Q: What does BEEF-vdW give for V5Ru4Pt (P4/mmm, #123)?
A: The magnetization M is 0.5 μ_B/atom.

Q: What does DFT (r2SCAN) give for CrSi3 (Pnma)?
A: The magnetization M is 0.0 μ_B/atom.

Q: What does DFT-LDA give for WCoPt2 (P4/mmm, #123) (remark: not the ground state)?
A: The magnetization M is 0.0 μ_B/atom.

Q: What does LDA (VWN) give for FeCo6Sb (P4/mmm)?
A: The magnetization M is 1.1 μ_B/atom.